BaAu2SnS4 (#20), 600 K | r2SCAN+rVV10 | frequency at which the normalised accumulated lattice thermal conductivity reaches 50% 26 1/cm | frequency at which the normalised accumulated lattice thermal conductivity reaches 90% 63 1/cm
anhydrous sodium sulfate (#121) | r2SCAN | static k value 4; vs measured: Na2SO4 (Fddd): static permittivity = 7.9 (298 K)
Ba5Ga (#123), (110) surface plane, t_film = 8.8 Å | PBEsol | near-Fermi-level density of states (DOS, window half-width ≈ 0.2 eV) 1.592 states/eV per atom
Sc3CoRh2 (P-3m1) | r2SCAN | net magnetic moment μ 0.0 μB/atom
YCr2Fe2 (#139) | r2SCAN | shear modulus G 53.0 GPa | elastic modulus (E) 127 GPa | Poisson's ratio ν 0.20 | volumetric mass density 6.28 g cm⁻³ | bulk modulus (K) 71.6 GPa | elastic anisotropy (universal index) 0.13
Y3Mg3PdCuZn (#174) | r2SCAN | occupation n_4d per Y atom 2.4 | occupied Y 4d band centre relative to EF -1.66 eV | occupation n_4d per Pd atom 9.3 | occupied Pd 4d band centre relative to EF -3.48 eV | occupation n_3d per Cu atom 9.8 | occupied Cu 3d band centre relative to EF -3.12 eV
Ag2TiV2S6 (#12) | r2SCAN | average electron effective mass 3.00 m_e
niobium metal, biaxially strained by +1.6% in the (110) plane | TM | near-Fermi-level density of states (DOS, window half-width ≈ 0.2 eV) 1.551 states/eV per atom | average vF 5.418 10⁵ m/s | ΔE vs. the undeformed cell 3.803 meV/atom | average in-plane normal stress (+ tensile, − compressive) 2.171 GPa
BaPuV2O8 (C2/m) | HSE06 | calculated VBM–CBM gap 3.3 eV
Ba3Sb2S7 (C2/c) | r2SCAN+rVV10 | first moment of the normalized barium partial phonon density of states 87 1/cm | first moment of the normalized antimony partial phonon density of states 120 1/cm | first moment of the normalized sulfur partial phonon density of states 211 1/cm
Ca4Bi2O (I4/mmm) | r2SCAN | hole effective mass (harmonic mean over directions) 0.230 m_e
LaRuGeO (#129) | r2SCAN+rVV10 | absorptive part ε2 of the interband dielectric function averaged from 800 to 2500 nm 11
Sr2Pd3O8 (#12) | r2SCAN | frequency of the highest phonon mode 655 1/cm | maximum ωLO(Γ) 655 1/cm | DOS-weighted average phonon frequency ωav 358 1/cm | Debye temp. (from avg. phonon frequency) 688 K | largest phonon band gap 23 1/cm | ZPE 66.7 meV/atom
La2NiAl (#160) | r2SCAN | width of the photon-energy range with hyperbolic dispersion 0.00 eV | absorptive part ε2 of the interband dielectric function averaged from 800 to 2500 nm 42
Heusler Co2VAl, (331) surface plane | r2SCAN | surface energy per unit area 3.0 J/m²
calcium fluoride (#225), O_F–Vac_Ca center | PBE0 (remark: O_F–v_Ca(-3) may not be converged; O_F–v_Ca can rearrange into a lower defect) | (2-/3-) CTL above the VBM 6.63 eV